r2SCAN+rVV10 predicts that CdPbPo2 (P-421m) has a unit cell volume (Z = 2) of 281.4 Å³.
r²SCAN predicts that PbTaNbO6 (P1, triclinic) has a unit cell volume (9 atoms) of 134.1 Å³.